Calculated properties

When Ba3P3Sn in P21/c is calculated with HSE06 with spin–orbit coupling, the relaxation-time-normalized electrical conductivity of the undoped crystal along its most conductive axis at 900 K is 0.0031 ×10¹⁸ per Ω m s, the undoped σ/τ along the second-best conducting axis at 900 K is 0.0018 ×10¹⁸ per Ω m s and the undoped σ/τ along the least conducting axis at 900 K is 0.00061 ×10¹⁸ per Ω m s.
We ran HSE06 with spin–orbit coupling on BaP10 in Cmc21 and found that its intrinsic a-axis conductivity per unit relaxation time (σ_a/τ) at T = 900 K is 7.9e-05 ×10¹⁸ per Ω m s, its σ_b/τ (undoped, 900 K) is 6.8e-05 ×10¹⁸ per Ω m s and its undoped electrical conductivity over relaxation time along the c axis at 900 K is 7.5e-05 ×10¹⁸ per Ω m s.
We ran HSE06 with spin–orbit coupling on AgBi2InS5 in Cmc21 and found that its relaxation-time-normalized electrical conductivity of the undoped crystal at 900 K is 0.00057 ×10¹⁸ per Ω m s.
When GeHg2O4 in Fddd is calculated with r2SCAN with spin–orbit coupling (remark: The undoped crystal's own electrons and holes change the coefficient by 10 μV/K or more up to 10¹⁸ per cm³ at 900 K, and the second set's often at heavier doping and lower temperature too. Those values hang on the gap, and on giving electrons and holes the same relaxation time. r2SCAN usually makes a gap too narrow. HSE06 gives these bands a gap of 2.47 eV), the intrinsic a-axis conductivity per unit relaxation time (σ_a/τ) at T = 900 K is 0.00093 ×10¹⁸ per Ω m s, the σ_b/τ (undoped, 900 K) is 0.00074 ×10¹⁸ per Ω m s and the undoped electrical conductivity over relaxation time along the c axis at 900 K is 0.0019 ×10¹⁸ per Ω m s.
When Ca3OSi in Imma is calculated with HSE06 with spin–orbit coupling, the undoped electrical conductivity over relaxation time along the c axis at 300 K is 1.9e-05 ×10¹⁸ per Ω m s, the undoped electrical conductivity over relaxation time along the c axis at 600 K is 0.018 ×10¹⁸ per Ω m s and the undoped electrical conductivity over relaxation time along the c axis at 900 K is 0.23 ×10¹⁸ per Ω m s.
When GaTe3Y in Ama2 is calculated with HSE06 with spin–orbit coupling, the relaxation-time-normalized electrical conductivity of the undoped crystal at 600 K is 0.00093 ×10¹⁸ per Ω m s and the relaxation-time-normalized electrical conductivity of the undoped crystal at 900 K is 0.025 ×10¹⁸ per Ω m s.
We ran HSE06 with spin–orbit coupling on CsMo3Se3 in P63/m and found that its relaxation-time-normalized electrical conductivity of the undoped crystal at 300 K is 58 ×10¹⁸ per Ω m s, its relaxation-time-normalized electrical conductivity of the undoped crystal at 600 K is 70 ×10¹⁸ per Ω m s and its relaxation-time-normalized electrical conductivity of the undoped crystal at 900 K is 72 ×10¹⁸ per Ω m s.
We ran r2SCAN with spin–orbit coupling on AgHgSBr in Pmma and found that its relaxation-time-normalized electrical conductivity of the undoped crystal at 900 K is 0.00046 ×10¹⁸ per Ω m s.
When Hg3O2Cl2 in P21/c is calculated with r2SCAN with spin–orbit coupling (remark: The undoped crystal's own electrons and holes change the coefficient by 10 μV/K or more up to 10¹⁹ per cm³ at 600 K and up to 10²⁰ at 900 K, and the second set's often at heavier doping and lower temperature too. Those values, of which some even have their sign reversed, hang on the gap, and on giving electrons and holes the same relaxation time. r2SCAN usually makes a gap too narrow. HSE06 gives these bands a gap of 1.29 eV), the undoped σ/τ along the least conducting axis at 300 K is 9.4e-05 ×10¹⁸ per Ω m s, the undoped σ/τ along the least conducting axis at 600 K is 0.047 ×10¹⁸ per Ω m s and the undoped σ/τ along the least conducting axis at 900 K is 0.47 ×10¹⁸ per Ω m s.
We ran r2SCAN with spin–orbit coupling on naldrettite (Pd2Sb) (remark: The undoped crystal's own electrons and holes change the coefficient by 10 μV/K or more up to 10²¹ per cm³ at 300 K, up to 10²¹ at 600 K and up to 10²¹ at 900 K, and the second set's often at heavier doping and lower temperature too. Those values, of which some even have their sign reversed, hang on the overlap, and on giving electrons and holes the same relaxation time. HSE06 gives these bands no gap) and found that its undoped electrical conductivity over relaxation time along the c axis at 300 K is 160 ×10¹⁸ per Ω m s, its undoped electrical conductivity over relaxation time along the c axis at 600 K is 170 ×10¹⁸ per Ω m s and its undoped electrical conductivity over relaxation time along the c axis at 900 K is 170 ×10¹⁸ per Ω m s.
We ran r2SCAN with spin–orbit coupling on As2BaPd in Cmcm (remark: The undoped crystal's own electrons and holes change the coefficient by 10 μV/K or more up to 10²¹ per cm³ at 300 K, up to 10²¹ at 600 K and up to 10²¹ at 900 K, and the second set's often at heavier doping and lower temperature too. Those values, of which some even have their sign reversed, hang on the overlap, and on giving electrons and holes the same relaxation time. r2SCAN can close a real gap) and found that its relaxation-time-normalized electrical conductivity of the undoped crystal at 300 K is 270 ×10¹⁸ per Ω m s, its relaxation-time-normalized electrical conductivity of the undoped crystal at 600 K is 270 ×10¹⁸ per Ω m s and its relaxation-time-normalized electrical conductivity of the undoped crystal at 900 K is 270 ×10¹⁸ per Ω m s.
We ran r2SCAN with spin–orbit coupling on K2PdC2 in P-3m1 and found that its intrinsic a-axis conductivity per unit relaxation time (σ_a/τ) at T = 900 K is 0.00099 ×10¹⁸ per Ω m s and its undoped electrical conductivity over relaxation time along the c axis at 900 K is 0.0065 ×10¹⁸ per Ω m s.
We ran r2SCAN with spin–orbit coupling on N2SZr2 in P63/mmc (remark: The undoped crystal's own electrons and holes change the coefficient by 10 μV/K or more up to 10¹⁸ per cm³ at 900 K, and the second set's often at heavier doping and lower temperature too. Those values hang on the gap, and on giving electrons and holes the same relaxation time. r2SCAN usually makes a gap too narrow. HSE06 gives these bands a gap of 1.43 eV) and found that its relaxation-time-normalized electrical conductivity of the undoped crystal at 600 K is 0.00068 ×10¹⁸ per Ω m s and its relaxation-time-normalized electrical conductivity of the undoped crystal at 900 K is 0.022 ×10¹⁸ per Ω m s.
When BaGaGeH in P3m1 is calculated with r2SCAN with spin–orbit coupling (remark: The undoped crystal's own electrons and holes change the coefficient by 10 μV/K or more up to 10¹⁸ per cm³ at 600 K and up to 10¹⁹ at 900 K, and the second set's often at heavier doping and lower temperature too. Those values, of which some even have their sign reversed, hang on the gap, and on giving electrons and holes the same relaxation time. r2SCAN usually makes a gap too narrow. HSE06 gives these bands a gap of 0.81 eV), the intrinsic a-axis conductivity per unit relaxation time (σ_a/τ) at T = 300 K is 9.1e-05 ×10¹⁸ per Ω m s, the intrinsic a-axis conductivity per unit relaxation time (σ_a/τ) at T = 600 K is 0.036 ×10¹⁸ per Ω m s, the intrinsic a-axis conductivity per unit relaxation time (σ_a/τ) at T = 900 K is 0.38 ×10¹⁸ per Ω m s, the undoped electrical conductivity over relaxation time along the c axis at 300 K is 9.7e-06 ×10¹⁸ per Ω m s, the undoped electrical conductivity over relaxation time along the c axis at 600 K is 0.0043 ×10¹⁸ per Ω m s and the undoped electrical conductivity over relaxation time along the c axis at 900 K is 0.061 ×10¹⁸ per Ω m s.
We ran r2SCAN with spin–orbit coupling on BaGe7P12 in R-3 (remark: The undoped crystal's own electrons and holes change the coefficient by 10 μV/K or more up to 10¹⁸ per cm³ at 900 K, and the second set's often at heavier doping and lower temperature too. Those values hang on the gap, and on giving electrons and holes the same relaxation time. r2SCAN usually makes a gap too narrow. HSE06 gives these bands a gap of 1.62 eV) and found that its relaxation-time-normalized electrical conductivity of the undoped crystal at 900 K is 0.0069 ×10¹⁸ per Ω m s.
When Ag3LaS3 in R-3 is calculated with r2SCAN with spin–orbit coupling, the relaxation-time-normalized electrical conductivity of the undoped crystal at 900 K is 0.00035 ×10¹⁸ per Ω m s.